First-principles data

## As1 Ba1 F1 Zn1 (P4/nmm)
r2SCAN+rVV10 results
unit-cell volume (8 atoms): 168.3 Å³

## WC-type ZrS
r²SCAN results
unit cell volume (Z = 1): 35.80 Å³

## S4 Ta1 W1 (P-6m2)
PBE+D3(BJ) results
unit cell volume: 108.5 Å³
number of atoms in the cell: 6
volume per atom: 18.09 Å³

## B2 MgAg
GGA-PBE results
cell volume V (Z = 1): 37.09 Å³
volume per atom: 18.54 Å³

## Br6 Ca1 Pb2 (C2/m)
rVV10 results
unit cell volume (Z = 2): 609.4 Å³

## Ce2 Ir9 La1 (R3m)
GGA-PBEsol results
conventional cell volume (hexagonal axes, 36 atoms): 636.2 Å³

## Cs2 F12 Mo1 V3 (R-3m)
r2SCAN+U results
unit-cell volume (hexagonal axes, 54 atoms): 900.7 Å³
volume per atom: 16.68 Å³

## C2 O1 Zr8 (C2/m)
r²SCAN results
conventional cell volume: 399.3 Å³
number of formula units Z: 2